First-principles data

Compound, Space group, Method, Static dielectric constant ε0
Li6ZnO4, P4_2/nmc, DFT-r2SCAN, 8